First-principles data

Calculations on Cs2O16S3U2 in P-42_1m, no. 113 with r2SCAN + spin-orbit coupling yield a valence spin splitting of 4 meV, a valence spin splitting coefficient α of 0.06 eV Å and a conduction spin splitting of 3 meV.
With r2SCAN, we obtain for Co3Mn2Si in P6_3/mmc, no. 194 a density of 7.16 g/cm³, a cohesive energy of 4.49 eV/atom and a states at Fermi level of 0.562 per eV per atom.
Calculations on manganese monotelluride in Cmc2_1, no. 36 (uniaxial strain ε = +2.4% along [100]) with r2SCAN yield a net moment of 0.00 μB per atom.
With r2SCAN+rVV10, we obtain for GaRh2Zn in Fm-3m, no. 225 (partner: Cu(111)) a work of adhesion to Cu(111) by r2SCAN+rVV10 of 3.20 J/m².
Calculations on n-type carriers in F5YZn in C2/c, no. 15 with r2SCAN + spin-orbit coupling yield a highest power factor over relaxation time (300 K) of 3.2 ×10¹⁰ W/(m K² s), a highest power factor over relaxation time (600 K) of 8.9 ×10¹⁰ W/(m K² s) and a highest power factor over relaxation time (900 K) of 16 ×10¹⁰ W/(m K² s).
Calculations on Ba3O9Pt2Sr in P-3m1, no. 164 with r2SCAN yield a field gradient Vzz (Sr) of -2.71 ×10²¹ V/m², a field gradient's asymmetry (Sr) of 0.00, a quadrupole coupling size (Sr) of 20.0 MHz and a highest NQR line (Sr) of 3.33 MHz.
With DD-RSH-CAM, we obtain for BrClH2O2PbSr in P3m1, no. 156 (m/n superlattice, m = 2, n = 2) a median energy of the optical transitions of 10.05 eV.
With r2SCAN + spin-orbit coupling, we obtain for n-type carriers in AsO8Sc2V in I-4m2, no. 119 a Seebeck coefficient at 300 K (doping 1e+18 per cm³) of -573 μV/K, a Seebeck coefficient at 300 K (doping 1e+19 per cm³) of -376 μV/K, a Seebeck coefficient at 300 K (doping 1e+20 per cm³) of -189 μV/K and a Seebeck coefficient at 300 K (doping 1e+21 per cm³) of -55 μV/K.